Q: What does r2SCAN shifted to the HSE06 gap give for rhombohedral Li<sub>2</sub>GeTeO<sub>6</sub> in R3?
A: The ordinary refractive index at 589 nm is 1.86 and the refractive index along the c axis at 589 nm is 1.79.